Computed values

Within DFT (r2SCAN), Zr₂O (Pnnm) (ISPIN = 1) is found to have a calculated band gap of 0.00 eV.
Within DFT (r2SCAN), Sc3Pd3Al2 (P63/mcm) is found to have a width of the photon-energy range with hyperbolic dispersion of 0.00 eV and an average interband ε₂ between 800 and 2500 nm of 40.
The (01-11) surface of CsBa2Au2Bi (P-3m1) was studied in r²SCAN+rVV10 (remark: perhaps lowered by a distortion), where its surface energy equals 0.46 J m⁻².
Within hybrid DFT (HSE06), Ba₃Cr₂O₈ (barium chromate(V)) (R3̄m) is found to have a calculated band gap of 2.19 eV.
NiTi3Te6 (R-3) was studied in DFT (r2SCAN), where its nickel electric field gradient (Vzz) equals -0.52 ×10²¹ V/m², its asymmetry parameter η of the Ni EFG tensor equals 0.00, its size of the Ni NMR quadrupolar coupling CQ equals 2.03 MHz, its Ni NQR frequency ν_NQR (highest line) equals 1.01 MHz, its tellurium electric field gradient (Vzz) equals 11.5 ×10²¹ V/m² and its asymmetry parameter η of the Te EFG tensor equals 0.23.
Within r²SCAN+rVV10, C2/m arsenic telluride (001) with a P3̄m1 BaMg₂Bi₂(101̄1) overlayer is found to have a W_sep of 0.52 J m⁻² and a shortest nearest-neighbour distance across the interface of 2.92 Å.
Within r²SCAN+rVV10, Cs₂Te (dicesium telluride) (Pnma) is found to have a bandgap pressure coefficient αP of 59.9 meV/GPa, a calculated bandgap volume deformation potential αV of -0.37 eV, a calculated volume deformation potential of the minimum direct band gap of -0.37 eV and a bulk modulus of elasticity of 6.2 GPa.
C15H7FO2 (P-1) was studied in r²SCAN+rVV10, where its calculated band gap equals 2.13 eV.